DFT results

SbI3 [Pnma, #62] by r2SCAN+D4 → frequency of ¹²¹Sb's highest NQR line 66.1 MHz